Simulation summary

| formula | space group | theory | result |
|---|---|---|---|
| CsPbInCl6 | P312 | r²SCAN+rVV10 | electron density of states mass 1.2 m_e; effective density of conduction states at 300 K 3.2e+19 per cm³; distance to the next conduction band 0.81 eV; hole mass 26 m_e; hole density of states mass 17 m_e; effective density of valence states at 300 K 1.7e+21 per cm³ |
| SrO3 | Aea2 | r²SCAN | electron density of states mass 1.3 m_e; effective density of conduction states at 300 K 3.8e+19 per cm³; distance to the next conduction band 0.26 eV; hole mass 2.3 m_e; hole density of states mass 2.2 m_e; effective density of valence states at 300 K 8.2e+19 per cm³ |
| cadmium chloride | P-3m1 | r²SCAN+rVV10 | electron density of states mass 0.38 m_e; effective density of conduction states at 300 K 5.8e+18 per cm³; distance to the next conduction band 2.59 eV; hole mass 2.3 m_e; hole density of states mass 24 m_e; effective density of valence states at 300 K 3e+21 per cm³ |
| SrCdAsH | P63mc | r²SCAN | electron density of states mass 0.22 m_e; effective density of conduction states at 300 K 2.5e+18 per cm³; distance to the next conduction band 0.73 eV; hole mass 0.70 m_e; hole density of states mass 1.2 m_e; effective density of valence states at 300 K 3.2e+19 per cm³ |
| LuYO3 | Pnma | r²SCAN | electron density of states mass 0.50 m_e; effective density of conduction states at 300 K 8.8e+18 per cm³; distance to the next conduction band 0.55 eV; hole mass 1.6 m_e; hole density of states mass 1.4 m_e; effective density of valence states at 300 K 4.3e+19 per cm³ |
| Rb2SrGeCl6 | P21/c | r²SCAN+rVV10 | electron density of states mass 1.3 m_e; effective density of conduction states at 300 K 3.6e+19 per cm³; distance to the next conduction band 0.00 eV; hole mass 1.7 m_e; hole density of states mass 2.4 m_e; effective density of valence states at 300 K 9.5e+19 per cm³ |
| Na4CoO3 | Cc | r²SCAN+U | electron density of states mass 0.58 m_e; effective density of conduction states at 300 K 1.1e+19 per cm³; distance to the next conduction band of its spin 1.07 eV; hole density of states mass 30 m_e; effective density of valence states at 300 K 4.1e+21 per cm³; distance to the next valence band of its spin 0.00 eV |
| ordered SiTe0.5Se1.5 | Cm | r²SCAN+rVV10 | electron density of states mass 0.66 m_e; effective density of conduction states at 300 K 1.3e+19 per cm³; distance to the next conduction band 1.57 eV; hole mass 1.5 m_e; hole density of states mass 2.5 m_e; effective density of valence states at 300 K 9.7e+19 per cm³ |
| CoTcO4Cl | P-1 | r²SCAN+U+rVV10 | electron density of states mass 6.5 m_e; effective density of conduction states at 300 K 4.2e+20 per cm³; distance to the next conduction band of its spin 0.01 eV; distance to the conduction bottom of the other spin 0.09 eV; hole mass 3.5 m_e; hole density of states mass 5.6 m_e |
| K2(ClF4)(HF2) | P-1 | r²SCAN | electron density of states mass 14 m_e; effective density of conduction states at 300 K 1.3e+21 per cm³; distance to the next conduction band 0.08 eV; hole mass 9.9 m_e; hole density of states mass 8.2 m_e; effective density of valence states at 300 K 5.8e+20 per cm³ |
| RbAgCoCl6 | C2 | r²SCAN+U+rVV10 | electron density of states mass 15 m_e; effective density of conduction states at 300 K 1.5e+21 per cm³; distance to the next conduction band of its spin 0.04 eV; hole mass 6.5 m_e; hole density of states mass 10 m_e; effective density of valence states at 300 K 8.1e+20 per cm³ |
| gallium antimonate | P21/c | r²SCAN | electron density of states mass 0.26 m_e; effective density of conduction states at 300 K 3.4e+18 per cm³; distance to the next conduction band 3.94 eV; hole mass 1.6 m_e; hole density of states mass 1.5 m_e; effective density of valence states at 300 K 4.8e+19 per cm³ |
| Li3Cu2FeO6 | C2/m | r²SCAN+U | electron density of states mass 7.4 m_e; effective density of conduction states at 300 K 5.1e+20 per cm³; distance to the next conduction band of its spin 0.03 eV; hole mass 2.3 m_e; hole density of states mass 4.7 m_e; effective density of valence states at 300 K 2.6e+20 per cm³ |
| CaGdCuSeS2 | Cmcm | r²SCAN | electron density of states mass 1.4 m_e; effective density of conduction states at 300 K 4.3e+19 per cm³; distance to the next conduction band of its spin 0.44 eV; hole mass 1.2 m_e; hole density of states mass 2.4 m_e; effective density of valence states at 300 K 9.2e+19 per cm³ |
| Lu5Os2O12 | C2/m | r²SCAN | electron density of states mass 7.6 m_e; effective density of conduction states at 300 K 5.3e+20 per cm³; distance to the next conduction band of its spin 0.41 eV; hole mass 12 m_e; hole density of states mass 13 m_e; effective density of valence states at 300 K 1.1e+21 per cm³ |
| MgZnNI | Pnma | r²SCAN | electron density of states mass 0.25 m_e; effective density of conduction states at 300 K 3.2e+18 per cm³; distance to the next conduction band 0.83 eV; hole mass 1.9 m_e; hole density of states mass 7.0 m_e; effective density of valence states at 300 K 4.6e+20 per cm³ |
| Ba2NdMoO6 | C2/m | r²SCAN+U | electron density of states mass 1.8 m_e; effective density of conduction states at 300 K 6.2e+19 per cm³; distance to the next conduction band of its spin 0.18 eV; hole mass 4.3 m_e; hole density of states mass 5.7 m_e; effective density of valence states at 300 K 3.5e+20 per cm³ |
| beryllium metaphosphate | P21/c | r²SCAN | electron density of states mass 0.57 m_e; effective density of conduction states at 300 K 1.1e+19 per cm³; distance to the next conduction band 0.74 eV; hole mass 14 m_e; hole density of states mass 17 m_e; effective density of valence states at 300 K 1.8e+21 per cm³ |
| BiMg2GaO6 | R3 | r²SCAN | electron density of states mass 0.38 m_e; effective density of conduction states at 300 K 5.8e+18 per cm³; distance to the next conduction band 4.93 eV; hole mass 3.2 m_e; hole density of states mass 9.0 m_e; effective density of valence states at 300 K 6.8e+20 per cm³ |
| C21H15FO | C2 | r²SCAN+rVV10 | electron density of states mass 2.2 m_e; effective density of conduction states at 300 K 8.2e+19 per cm³; distance to the next conduction band 0.18 eV; hole density of states mass 18 m_e; effective density of valence states at 300 K 1.9e+21 per cm³; distance to the next valence band 0.00 eV |
| CaRh2O4 | Pnma | r²SCAN | electron density of states mass 1.1 m_e; effective density of conduction states at 300 K 2.9e+19 per cm³; distance to the next conduction band 0.40 eV; hole mass 7.7 m_e; hole density of states mass 9.1 m_e; effective density of valence states at 300 K 6.9e+20 per cm³ |
| MgNb2O4 | Pbcm | r²SCAN | electron density of states mass 2.2 m_e; effective density of conduction states at 300 K 8.1e+19 per cm³; distance to the next conduction band 0.00 eV; hole mass 0.75 m_e; hole density of states mass 0.74 m_e; effective density of valence states at 300 K 1.6e+19 per cm³ |
| C15H13NO5S | P-1 | r²SCAN+rVV10 | electron density of states mass 6.1 m_e; effective density of conduction states at 300 K 3.8e+20 per cm³; distance to the next conduction band 0.18 eV; hole mass 6.1 m_e; hole density of states mass 6.9 m_e; effective density of valence states at 300 K 4.6e+20 per cm³ |
| Bi3OBr7 | P3m1 | r²SCAN+rVV10 | electron density of states mass 1.5 m_e; effective density of conduction states at 300 K 4.8e+19 per cm³; distance to the next conduction band 0.92 eV; hole mass 1.2 m_e; hole density of states mass 2.0 m_e; effective density of valence states at 300 K 7e+19 per cm³ |
| BaSr2In2O6 | I4mm | r²SCAN | electron density of states mass 0.37 m_e; effective density of conduction states at 300 K 5.6e+18 per cm³; distance to the next conduction band 1.89 eV; hole mass 0.89 m_e; hole density of states mass 1.8 m_e; effective density of valence states at 300 K 6.1e+19 per cm³ |
| Rb2MoO2F4 | Ama2 | r²SCAN | electron density of states mass 14 m_e; effective density of conduction states at 300 K 1.3e+21 per cm³; distance to the next conduction band 0.00 eV; hole mass 12 m_e; hole density of states mass 15 m_e; effective density of valence states at 300 K 1.5e+21 per cm³ |
| C12H12Cl2N2O3 | P-1 | r²SCAN+rVV10 | electron density of states mass 17 m_e; effective density of conduction states at 300 K 1.8e+21 per cm³; distance to the next conduction band 0.03 eV; hole mass 6.6 m_e; hole density of states mass 7.7 m_e; effective density of valence states at 300 K 5.4e+20 per cm³ |
| SrFeTeO6 | P-31c | r²SCAN+U | electron density of states mass 1.1 m_e; effective density of conduction states at 300 K 2.7e+19 per cm³; distance to the next conduction band of its spin 0.00 eV; distance to the conduction bottom of the other spin 1.33 eV; hole mass 3.8 m_e; hole density of states mass 2.4 m_e |
| BaAg2SiTeSe3 | P1 | r²SCAN+rVV10 | electron density of states mass 0.47 m_e; effective density of conduction states at 300 K 8.1e+18 per cm³; distance to the next conduction band 1.39 eV; hole mass 0.36 m_e; hole density of states mass 0.37 m_e; effective density of valence states at 300 K 5.6e+18 per cm³ |
| Rb3Tm(BO3)2 | P-3m1 | r²SCAN | electron density of states mass 0.56 m_e; effective density of conduction states at 300 K 1.1e+19 per cm³; distance to the next conduction band 2.23 eV; hole mass 2.1 m_e; hole density of states mass 3.8 m_e; effective density of valence states at 300 K 1.9e+20 per cm³ |
| RbZn4(BO3)3 | P2/c | r²SCAN | electron density of states mass 0.47 m_e; effective density of conduction states at 300 K 8.2e+18 per cm³; distance to the next conduction band 0.87 eV; hole mass 4.0 m_e; hole density of states mass 9.6 m_e; effective density of valence states at 300 K 7.4e+20 per cm³ |
| Cs2AlP3O10 | P21/c | r²SCAN | electron density of states mass 0.51 m_e; effective density of conduction states at 300 K 9.2e+18 per cm³; distance to the next conduction band 1.04 eV; hole mass 7.8 m_e; hole density of states mass 6.2 m_e; effective density of valence states at 300 K 3.9e+20 per cm³ |